Computed values

rock-salt MgTe
functional: r²SCAN+D3(BJ)
volume of the conventional unit cell (Z = 4): 205.5 Å³

CoFePtNi in P2/m
functional: DFT-r2SCAN
volume of the conventional unit cell (4 atoms): 49.79 Å³

ZnGeSi2P4 in I-4
functional: DFT-PBE
cell volume V (Z = 2): 321.9 Å³
volume per atom: 20.12 Å³

YK4Sb3Te8 in R-3m
functional: r²SCAN+rVV10
unit cell volume (hexagonal axes, Z = 3): 1668 Å³

TiSi3C4 in Amm2
functional: GFN1-xTB (tight binding)
volume of the conventional unit cell: 181.1 Å³
number of formula units Z: 2

ZrHfTe2O8 in Pnc2
functional: r²SCAN+D4
unit cell volume: 603.4 Å³
number of formula units Z: 4

alpha-Cd3P2
functional: DFT-PBEsol
conventional cell volume: 924.4 Å³
number of formula units Z: 8
volume per atom: 23.11 Å³

Fe4MoTi5 in P4/mmm
functional: DFT-r2SCAN
cell volume: 133.2 Å³
number of atoms in the cell: 10